DFT results

GGA-PBE gives InGa4As3Sb2 (Imm2) a volume of the unit cell of 547.3 Å³ and a number of atoms in the cell of 20. r2SCAN+D3(BJ)-ATM predicts that Hf2GaN (P63/mmc) has a volume of the unit cell (8 atoms) of 122.1 Å³. GGA-PBEsol predicts that Ti6Fe5In2 (Cmmm) has a volume of the unit cell (Z = 2) of 370.0 Å³ and a volume per atom of 14.23 Å³. LAK predicts that tantalum trialuminide (Cmmm) has a volume of the unit cell (Z = 2) of 131.3 Å³.